Simulation summary

## Si (100) contacted by Lu3Si5, with segregated Be
r2SCAN meta-GGA results
γ_int: 0.67 J/m2

## GaN (000-1) contacted by AuSn
r2SCAN meta-GGA results
γ_int: 1.31 J/m2

## VSi2 on Si(111), with segregated Pt
r2SCAN meta-GGA results
γ_int: 1.14 J/m2

## YB2 on InAlP2(001)
r2SCAN meta-GGA results
γ_int: 0.09 J/m2

## α-FeSi2 on c-BN(001)
r2SCAN meta-GGA results
γ_int: 2.26 J/m2

## NbIr3 on ZnO(000-1)
r2SCAN meta-GGA results
γ_int: 1.79 J/m2

## diamond (100) contacted by VNi3
r2SCAN meta-GGA results
γ_int: 3.06 J/m2

## Cd on BeTe(110)
r2SCAN meta-GGA results
γ_int: 0.206 J/m2

## AlP (001) contacted by Rh
r2SCAN meta-GGA results
γ_int: -0.87 J/m2

## WRh3 on GaN(10-10)
r2SCAN meta-GGA results
γ_int: 2.14 J/m2

## GaN (10-10) contacted by YZn12
r2SCAN meta-GGA results
γ_int: 1.30 J/m2

## AlN (10-10) contacted by Ti2AlN
r2SCAN meta-GGA results
γ_int: 0.14 J/m2

## InP (110) contacted by Pt2Ge
r2SCAN meta-GGA results
γ_int: 0.34 J/m2

## Si (110) contacted by RhSi, with segregated Se
r2SCAN meta-GGA results
γ_int: 1.01 J/m2

## InAlAs2 (001) contacted by Ni2In
r2SCAN meta-GGA results
γ_int: 0.50 J/m2

## diamond (111) contacted by TaV2
r2SCAN meta-GGA results
γ_int: 2.01 J/m2